Calculated properties

ordered CuIn$_{0.5}$Al$_{0.5}$Se$_{0.5}$S$_{1.5}$ (P1), conduction electrons | HSE06 with spin–orbit coupling | peak relaxation-time-normalized power factor at 300 K 1.8 ×10¹⁰ W/(m K² s) | peak relaxation-time-normalized power factor at 600 K 4.8 ×10¹⁰ W/(m K² s) | peak relaxation-time-normalized power factor at 900 K 8.5 ×10¹⁰ W/(m K² s)
AgIn$_{5}$Se$_{8}$ (P$\bar{4}$2m), conduction electrons | HSE06 with spin–orbit coupling | peak relaxation-time-normalized power factor at 300 K 1.5 ×10¹⁰ W/(m K² s) | peak relaxation-time-normalized power factor at 600 K 4.1 ×10¹⁰ W/(m K² s) | peak relaxation-time-normalized power factor at 900 K 7.3 ×10¹⁰ W/(m K² s)
Ba$_{2}$Se$_{4}$Ti (P2$_{1}$/m), valence-band holes | HSE06 with spin–orbit coupling | peak relaxation-time-normalized power factor at 300 K 16 ×10¹⁰ W/(m K² s) | peak relaxation-time-normalized power factor at 600 K 26 ×10¹⁰ W/(m K² s) | peak relaxation-time-normalized power factor at 900 K 29 ×10¹⁰ W/(m K² s)
α-Zn3(PO4)2 (C2/c), electrons | HSE06 with spin–orbit coupling | peak relaxation-time-normalized power factor at 300 K 2.8 ×10¹⁰ W/(m K² s) | peak relaxation-time-normalized power factor at 600 K 7.9 ×10¹⁰ W/(m K² s) | peak relaxation-time-normalized power factor at 900 K 14 ×10¹⁰ W/(m K² s)
AsBaFZn (P4/nmm), valence-band holes | r2SCAN with spin–orbit coupling (remark: The undoped crystal's own electrons and holes change the coefficient by 10 μV/K or more up to 10¹⁸ per cm³ at 600 K and up to 10¹⁹ at 900 K, and the second set's often at heavier doping and lower temperature too. Those values, of which some even have their sign reversed, hang on the gap, and on giving electrons and holes the same relaxation time. r2SCAN usually makes a gap too narrow. HSE06 gives these bands a gap of 0.91 eV) | max. power factor/τ (Seebeck magnitude ≥ 100 μV/K, T = 300 K) 7.2 ×10¹⁰ W/(m K² s)
ScInTe3 (Cmc21), holes | HSE06 with spin–orbit coupling | max. power factor/τ (Seebeck magnitude ≥ 100 μV/K, T = 300 K) 2.3 ×10¹⁰ W/(m K² s)
FLaTe (P6$_{3}$/mmc), valence-band holes | r2SCAN with spin–orbit coupling (remark: The undoped crystal's own electrons and holes change the coefficient by 10 μV/K or more up to 10¹⁸ per cm³ at 900 K, and the second set's often at heavier doping and lower temperature too. Those values hang on the gap, and on giving electrons and holes the same relaxation time. r2SCAN usually makes a gap too narrow. HSE06 gives these bands a gap of 1.36 eV) | peak relaxation-time-normalized power factor at 300 K 4.0 ×10¹⁰ W/(m K² s) | peak relaxation-time-normalized power factor at 600 K 14 ×10¹⁰ W/(m K² s) | peak relaxation-time-normalized power factor at 900 K 29 ×10¹⁰ W/(m K² s)
InNa$_{3}$O$_{8}$P$_{2}$ (C2/m), valence-band holes | HSE06 with spin–orbit coupling | max. power factor/τ (Seebeck magnitude ≥ 100 μV/K, T = 300 K) 7.2 ×10¹⁰ W/(m K² s)
cubic AsCa$_{3}$N, valence-band holes | HSE06 with spin–orbit coupling | max. power factor/τ (Seebeck magnitude ≥ 100 μV/K, T = 300 K) 3.9 ×10¹⁰ W/(m K² s) | max. power factor/τ (Seebeck magnitude ≥ 100 μV/K, T = 600 K) 15 ×10¹⁰ W/(m K² s)
H$_{6}$IrLi$_{3}$ (Pnma), conduction electrons | r2SCAN with spin–orbit coupling | peak relaxation-time-normalized power factor at 300 K 6.5 ×10¹⁰ W/(m K² s) | peak relaxation-time-normalized power factor at 600 K 18 ×10¹⁰ W/(m K² s) | peak relaxation-time-normalized power factor at 900 K 31 ×10¹⁰ W/(m K² s)
pyrite-type stannic oxide (Pa$\bar{3}$), conduction electrons | HSE06 with spin–orbit coupling | peak relaxation-time-normalized power factor at 300 K 1.8 ×10¹⁰ W/(m K² s) | peak relaxation-time-normalized power factor at 600 K 5.0 ×10¹⁰ W/(m K² s) | peak relaxation-time-normalized power factor at 900 K 9.0 ×10¹⁰ W/(m K² s)
BaBi$_{2}$Sr$_{2}$ (P$\bar{3}$m1), conduction electrons | r2SCAN with spin–orbit coupling (remark: The undoped crystal's own electrons and holes change the coefficient by 10 μV/K or more up to 10¹⁸ per cm³ at 900 K, and the second set's often at heavier doping and lower temperature too. Those values hang on the gap, and on giving electrons and holes the same relaxation time. r2SCAN usually makes a gap too narrow. HSE06 gives these bands a gap of 1.01 eV) | peak relaxation-time-normalized power factor at 300 K 11 ×10¹⁰ W/(m K² s) | peak relaxation-time-normalized power factor at 600 K 31 ×10¹⁰ W/(m K² s) | peak relaxation-time-normalized power factor at 900 K 46 ×10¹⁰ W/(m K² s)
C3H4AgN3 (Pna21), electrons | HSE06 with spin–orbit coupling | peak relaxation-time-normalized power factor at 300 K 17 ×10¹⁰ W/(m K² s) | peak relaxation-time-normalized power factor at 600 K 31 ×10¹⁰ W/(m K² s) | peak relaxation-time-normalized power factor at 900 K 36 ×10¹⁰ W/(m K² s)
potassium magnesium trichloride (KMgCl$_{3}$) (P4/mbm), conduction electrons | r2SCAN with spin–orbit coupling | peak relaxation-time-normalized power factor at 300 K 2.7 ×10¹⁰ W/(m K² s) | peak relaxation-time-normalized power factor at 600 K 7.4 ×10¹⁰ W/(m K² s) | peak relaxation-time-normalized power factor at 900 K 13 ×10¹⁰ W/(m K² s)
GaAl3P4 (P-43m), holes | r2SCAN with spin–orbit coupling | peak relaxation-time-normalized power factor at 300 K 20 ×10¹⁰ W/(m K² s) | peak relaxation-time-normalized power factor at 600 K 55 ×10¹⁰ W/(m K² s) | peak relaxation-time-normalized power factor at 900 K 98 ×10¹⁰ W/(m K² s)
caustic potash (KOH) (P2$_{1}$/c), conduction electrons | r2SCAN with spin–orbit coupling | peak relaxation-time-normalized power factor at 300 K 2.8 ×10¹⁰ W/(m K² s) | peak relaxation-time-normalized power factor at 600 K 7.9 ×10¹⁰ W/(m K² s) | peak relaxation-time-normalized power factor at 900 K 14 ×10¹⁰ W/(m K² s)